Calculations on CrFeCoSi (F-43m) with DFT-r2SCAN yield a unit-cell volume (16 atoms) of 172.6 Å³.
With r2SCAN+rVV10, we obtain for zirconium cobalt hydride (Cmcm) a unit-cell volume (Z = 4) of 158.4 Å³.
Calculations on MgSr2Zn (P4/mmm) with vdW-DF2 yield a unit-cell volume (4 atoms) of 137.8 Å³.
With PET-MAD-S 1.6 (machine-learned potential), we obtain for MgSn4SeTe4 (I4mm) a unit-cell volume of 610.0 Å³ and a number of atoms in the cell of 20.
Calculations on Sr15Ag4O24 (P2) with DFT-r2SCAN yield a unit-cell volume (Z = 1) of 655.3 Å³.
With r2SCAN+rVV10, we obtain for ZrSiC2 (R3m) a unit-cell volume (hexagonal axes, Z = 3) of 168.3 Å³.
Calculations on cadmium polonide (F-43m) with DFT-HSE06 yield a unit-cell volume (Z = 4) of 308.4 Å³.
With DFT-r2SCAN, we obtain for silver tellurate (Fddd) a unit-cell volume of 863.5 Å³, a number of atoms in the cell of 56 and a volume per atom of 15.42 Å³.
Calculations on ZrTiRu (Imma) with DFT-r2SCAN yield a unit-cell volume (12 atoms) of 209.3 Å³.
With DFT-HSE06, we obtain for Cs2Na3LiAsP (Pm) a unit-cell volume (8 atoms) of 251.1 Å³.
Calculations on AlInGa2As3Sb (Amm2) with r2SCAN+SOC yield a unit-cell volume of 411.7 Å³ and a number of atoms in the cell of 16.
Calculations on AlB4N5 (R3m) with DFT-r2SCAN yield a unit-cell volume (hexagonal axes) of 203.1 Å³, a number of formula units Z of 3 and a volume per atom of 6.771 Å³.
Calculations on Mg2AuN (R3m) with DFT-PBEsol yield a unit-cell volume (hexagonal axes, Z = 3) of 170.4 Å³.
Calculations on PdCu2Al (P4/mmm) with MACE-MPA-0 (machine-learned potential) yield a unit-cell volume of 53.20 Å³, a number of atoms in the cell of 4 and a volume per atom of 13.30 Å³.
Calculations on Li2TaNbO6 (C2) with DFT-PBEsol yield a unit-cell volume of 237.6 Å³, a number of formula units Z of 2 and a volume per atom of 11.88 Å³.
Calculations on MoSSe (P-6m2) with PBE+D3(BJ) yield a unit-cell volume (6 atoms) of 110.7 Å³.
With DFT-r2SCAN, we obtain for fluorite-type CoSi2 (Fm-3m) a unit-cell volume of 150.1 Å³ and a number of formula units Z of 4.
Calculations on MnMo17S36 (Amm2) with HSE06+D3 yield a unit-cell volume (Z = 2) of 1795 Å³.
Calculations on VS2 (Pa-3) with DFT-r2SCAN yield a unit-cell volume of 205.5 Å³ and a number of formula units Z of 4.
With r2SCAN+rVV10, we obtain for Sn3Se2S4 (C2/m) a unit-cell volume (18 atoms) of 436.0 Å³.
Calculations on Zr3Te2 (I4/mmm) with r2SCAN+rVV10 yield a unit-cell volume of 256.1 Å³ and a number of formula units Z of 2.
Calculations on BAl4PAs4 (Cm) with DFT-PBEsol yield a unit-cell volume of 412.0 Å³ and a number of atoms in the cell of 20.
Calculations on Lu3Cu3Ga8 (Immm) with DFT-r2SCAN yield a unit-cell volume (28 atoms) of 466.5 Å³ and a volume per atom of 16.66 Å³.
With HSEsol, we obtain for TiS3 (P21/m) a unit-cell volume of 146.4 Å³ and a number of formula units Z of 2.
Calculations on Be2ZnCdTe4 (Pm) with r2SCAN+D3(BJ)-ATM yield a unit-cell volume (8 atoms) of 211.8 Å³.
With DFT-PBEsol, we obtain for wurtzite ZnSe (P63mc) a unit-cell volume of 89.24 Å³, a number of formula units Z of 2 and a volume per atom of 22.31 Å³.
With DFT (LDA), we obtain for rutile niobium dioxide a unit-cell volume (Z = 2) of 67.65 Å³.
With DFT-PBEsol, we obtain for MnGa2SO3 (P1) (remark: not the ground state) a unit-cell volume (7 atoms) of 104.4 Å³ and a volume per atom of 14.91 Å³.
With DFT-PBEsol, we obtain for cobalt monosilicide (C2/m) a unit-cell volume of 184.0 Å³, a number of formula units Z of 8 and a volume per atom of 11.50 Å³.
Calculations on AgAu3Sc4O8 (P63/mmc) with DFT-r2SCAN yield a unit-cell volume of 441.3 Å³ and a number of atoms in the cell of 32.
With r2SCAN+rVV10, we obtain for Cu2ZrSI4 (I4/m) a unit-cell volume (16 atoms) of 467.4 Å³.
Calculations on Cs4Cu4Te3Se (Cm) with PET-OMAD-S (machine-learned potential) yield a unit-cell volume (24 atoms) of 937.6 Å³.